Calculated properties

Task: estimate the HSEsol result for InCl (Pm-3m).
Answer: cell volume V 52.74 Å³, number of formula units Z 1 and volume per atom 26.37 Å³

Task: estimate the r2SCAN+D3(BJ)-ATM result for HfZrSiGeO8 (I-4m2).
Answer: volume of the conventional unit cell (24 atoms) 269.6 Å³

Task: estimate the PBE+D3(BJ) result for InGaS2 (P-3m1).
Answer: conventional cell volume 190.6 Å³ and number of formula units Z 2

Q: What does PBE give for C1 Hf1 (R3m)?
A: The conventional cell volume (hexagonal axes) is 476.6 Å³ and the number of atoms in the cell is 30.

Q: What does r2SCAN give for Ga1 Li3 O3 (P-31m)?
A: The unit cell volume is 121.9 Å³ and the number of formula units Z is 2.

Q: What does HSE06 give for Fe1 Hf2 Li1 O6 (R3)?
A: The cell volume (hexagonal axes, Z = 3) is 341.5 Å³ and the volume per atom is 11.38 Å³.

Q: What does r2SCAN give for Ir1 Ta1 (Pmma)?
A: The cell volume is 190.2 Å³ and the number of formula units Z is 6.

Task: estimate the r2SCAN result for PtRhF6 (P-1).
Answer: cell volume V (Z = 1) 99.44 Å³ and volume per atom 12.43 Å³

Task: estimate the vdW-DF result for Re1 S4 Zr1 (P-6m2).
Answer: volume of the unit cell (Z = 1) 130.7 Å³ and volume per atom 21.78 Å³

Task: estimate the MACE-MPA-0 (machine-learned potential) result for Co3 Ni3 Pd2 (Pm).
Answer: cell volume V (8 atoms) 97.77 Å³

Q: What does PBEsol give for Hf1 N4 W3 (C2/m)?
A: The unit cell volume (16 atoms) is 165.0 Å³.

Q: What does PBEsol give for Au2 Sb2 Sn1 (R-3m)?
A: The volume of the unit cell (hexagonal axes) is 352.2 Å³, the number of atoms in the cell is 15 and the volume per atom is 23.48 Å³.

Q: What does PET-MAD-S 1.6 (machine-learned potential) give for Sn1 Zr2 (I4/mmm)?
A: The volume of the conventional unit cell is 135.1 Å³, the number of formula units Z is 2 and the volume per atom is 22.52 Å³.

Q: What does r2SCAN+rVV10 give for C₆H₆N₆S (P2₁/c)?
A: The volume of the conventional unit cell is 782.8 Å³ and the number of formula units Z is 4.

Q: What does PBEsol give for U3Ru2NiAl3 (P-62m)?
A: The cell volume V is 156.1 Å³ and the number of atoms in the cell is 9.

Q: What does PET-OMat-S (machine-learned potential) give for Ta5NbC6 (Pmmm)?
A: The unit cell volume (Z = 1) is 135.1 Å³ and the volume per atom is 11.26 Å³.

Q: What does PBEsol give for Bi4 Cd2 Ga1 Ta1 (Pmm2)?
A: The cell volume is 275.6 Å³ and the number of atoms in the cell is 8.

Q: What does r2SCAN give for Be1 Te2 Ti5 (I4/mcm)?
A: The unit cell volume is 540.5 Å³ and the number of formula units Z is 4.

Q: What does PBE0 give for C2 Na1 O6 Sm1 (Pmc2₁)?
A: The unit cell volume is 226.2 Å³ and the number of formula units Z is 2.

Task: estimate the MACE-MPA-0 (machine-learned potential) result for Hf4 N3 O2 (Cm).
Answer: cell volume V (18 atoms) 226.4 Å³ and volume per atom 12.58 Å³

Task: estimate the PBEsol result for Al3P2As (Imm2).
Answer: unit cell volume 255.0 Å³ and number of atoms in the cell 12

Q: What does r2SCAN+rVV10 give for Cs2PdS2 (Immm)?
A: The conventional cell volume (Z = 2) is 285.3 Å³ and the volume per atom is 28.53 Å³.

Q: What does SevenNet-l3i5 (machine-learned potential) give for Li2 Nb1 S6 V1 (R3)?
A: The unit cell volume (hexagonal axes) is 558.5 Å³, the number of atoms in the cell is 30 and the volume per atom is 18.62 Å³.

Q: What does optB88-vdW give for PbFCl-type LaSF?
A: The unit-cell volume (6 atoms) is 115.9 Å³.

Task: estimate the HSE06 result for Cd3Pt4Cu (I4/mmm).
Answer: volume of the unit cell 259.2 Å³, number of formula units Z 2 and volume per atom 16.20 Å³

Q: What does r2SCAN give for B4 Fe6 Y1 Zr1 (Pmmm)?
A: The unit-cell volume (Z = 1) is 132.8 Å³.

Task: estimate the r2SCAN result for GeO2 (C2/m).
Answer: unit cell volume (Z = 6) 175.8 Å³

Task: estimate the PBEsol result for Ga1 Y3 Zn2 (P4/mmm).
Answer: volume of the conventional unit cell (Z = 1) 131.3 Å³

Task: estimate the PBEsol result for ε-FeSi (P213).
Answer: unit-cell volume 85.53 Å³ and number of formula units Z 4

Task: estimate the r2SCAN result for Li2Se (Pnma).
Answer: conventional cell volume 201.0 Å³ and number of atoms in the cell 12

Task: estimate the HSE06 result for Ag2 Mg1 O4 Si1 (I-4).
Answer: conventional cell volume (16 atoms) 209.1 Å³ and volume per atom 13.07 Å³

Q: What does PBEsol give for Ag2 Ba1 In1 Se4 (I-42m)?
A: The cell volume is 420.1 Å³, the number of formula units Z is 2 and the volume per atom is 26.25 Å³.